| compound | symmetry | system | theory | remark | result |
|---|---|---|---|---|---|
| Sc3Ru3Sn2Si | P-62m, No. 189 | - | r²SCAN | - | absorptive part of the interband relative permittivity at 3 eV 23; absorptive part of the interband relative permittivity at 5 eV 8.6 |
| MoCu2Zn6Sn7As16 | P-4, No. 81 | - | r²SCAN+rVV10 | - | calculated band gap Eg 0.00 eV |
| cadmium telluride (CdTe) | - | complex of an As-on-Te substitution and the Cd vacancy | r²SCAN | As_Te–v_Cd(+2) can rearrange into a lower defect; As_Te–v_Cd can rearrange into a lower defect | metastable (2+/+) double donor level above the valence band 0.37 eV |
| TaFeNiPt | Pmmm | - | r²SCAN | - | number of electrons in occupied 5d states per Ta atom 4.0; centroid of the occupied Ta 5d PDOS (EF = 0) -3.43 eV; number of electrons in occupied 3d states per Fe atom 6.8; centroid of the occupied Fe 3d PDOS (EF = 0) -2.62 eV; number of electrons in occupied 3d states per Ni atom 8.8; centroid of the occupied Ni 3d PDOS (EF = 0) -2.31 eV |
| ScHfTaO6 | P42nm | - | r²SCAN | - | hull distance 29 meV atom⁻¹; cohesion energy 7.49 eV atom⁻¹; calculated density 7.64 g cm⁻³; formation energy with SOC -3.556 eV atom⁻¹ |
| beta-nickel oxalate(0 1 1) surface | - | - | r²SCAN+U | - | γ_surf 0.35 J/m2 |
| Pd3ScO6 | Cmmm, No. 65 | - | r²SCAN | - | color coordinate L* 70; CIELAB a* (+ red, − green) -3; b* coordinate in CIELAB colour space 4; chroma C* 5 |
| AgAuS | P21/m | - | r²SCAN + SOC | The undoped crystal's own electrons and holes change the coefficient by 10 μV/K or more up to 10¹⁸ per cm³ at 600 K and up to 10¹⁹ at 900 K, and the second set's often at heavier doping and lower temperature too. Those values, of which some even have their sign reversed, hang on the gap, and on giving electrons and holes the same relaxation time. r2SCAN usually makes a gap too narrow. HSE06 gives these bands a gap of 0.75 eV | undoped thermopower at 300 K with ∇T along the direction of best electrical conduction -128 μV K⁻¹; undoped thermopower at 600 K with ∇T along the direction of best electrical conduction -117 μV K⁻¹; undoped thermopower at 900 K with ∇T along the direction of best electrical conduction -105 μV K⁻¹; 300 K undoped thermopower along the axis of second-highest σ -541 μV K⁻¹; 600 K undoped thermopower along the axis of second-highest σ -232 μV K⁻¹; 900 K undoped thermopower along the axis of second-highest σ -149 μV K⁻¹ |